Compound & Space group & System & Functional & Remark & Result \\
\hline
ZrSn$_2$ & Fddd, no. 70 & - & r²SCAN & - & ρ (I ∥ a) at 300 K 14 micro-ohm cm; resistivity ρ$_b$ at T = 300 K 17 micro-ohm cm; electrical resistivity along the c axis at 300 K 16 micro-ohm cm \\
Y5ScAg6 & Cmmm & - & r²SCAN & - & optical reflectivity R at 450 nm 35 %; optical reflectivity R at 550 nm 38 %; optical reflectivity R at 633 nm 52 %; optical reflectivity R at 650 nm 54 % \\
CsRbSrS2O8 & R3m & on the lattice of CsRbSrSe2O8 & GGA-PBEsol & - & minimum optical phonon frequency ω$_{min}$ at the Γ point (imaginary modes negative) -54.99 cm-1; average high-frequency dielectric constant 2.575; long-wavelength refractive index n$_∞$ averaged over polarisation directions 1.605; birefringence (n$_e$ − n$_o$) -0.021 \\
LaAu$_3$Al$_2$ & Cmcm, no. 63 & - & r²SCAN & - & elastic stiffness constant C$_{11}$ 119 GPa; elastic stiffness constant C$_{12}$ 85.9 GPa; elastic stiffness constant C$_{13}$ 76.5 GPa; elastic stiffness constant C$_{22}$ 121 GPa; elastic stiffness constant C$_{23}$ 70.1 GPa; elastic stiffness constant C$_{33}$ 162 GPa \\
CaRu$_2$O$_6$ & P-31m, no. 162 & - & PBEsol+U & without LO-TO splitting & highest-frequency Γ mode without LO–TO splitting 653 cm-1 \\
β-gallium oxide & - & Li interstitial defect paired with a substitutional Al impurity at the Ga site & HSE & - & E$_{bind}$ (positive means attraction) for $\mathrm{Al_{Ga}}^{0}$ + $\mathrm{Li_{i}}^{1+}$ ⇌ ($\mathrm{Al_{Ga}}$–$\mathrm{Li_{i}}$)$^{1+}$ 0.00 eV \\
SbCl$_2$F$_5$ & P-1, no. 2 & - & r²SCAN+rVV10 & - & m$_e$* (14° from [100]) 0.92 m_e; electron effective mass at 12° from the normal to the ac plane 1.4 m_e; m$_e$* (8° from [001]) 6.5 m_e \\
ordered AlAs$_{0.5}$P$_{0.5}$ & I-42d, no. 122 & p-type carriers & r²SCAN with spin–orbit coupling & - & Seebeck coefficient α for a doping density of 1e+18/cm³ at 600 K 656 uV/K; Seebeck coefficient α for a doping density of 1e+19/cm³ at 600 K 459 uV/K; Seebeck coefficient α for a doping density of 1e+20/cm³ at 600 K 269 uV/K; Seebeck coefficient α for a doping density of 1e+21/cm³ at 600 K 113 uV/K \\
Y$_2$PSe & R-3m, no. 166 & - & r²SCAN & - & plasma frequency along the a axis 4.9 eV; ħω_p,c 3.8 eV \\
Zn$_6$VO$_4$(PO$_4$)$_3$ & P1, no. 1 & electrons in the conduction band & r²SCAN with spin–orbit coupling & The electrons are so heavy that they may hop rather than move in bands, which the calculation assumes & Seebeck coefficient α for a doping density of 1e+18/cm³ at 300 K -730 uV/K; Seebeck coefficient α for a doping density of 1e+19/cm³ at 300 K -532 uV/K; Seebeck coefficient α for a doping density of 1e+20/cm³ at 300 K -333 uV/K; Seebeck coefficient α for a doping density of 1e+21/cm³ at 300 K -128 uV/K \\
PdAu$_4$ & C2/m, no. 12 & - & r²SCAN & elastically unstable & calculated density 17.4 g/cc \\
CuMgGaTe$_3$ & Cm, no. 8 & (112)-oriented surface & r²SCAN+rVV10 & - & surface energy σ 0.5 J/m² \\